## Ta5Sb2As in I4/mcm
r2SCAN+rVV10 results
net magnetization: 0.00 μ_B/atom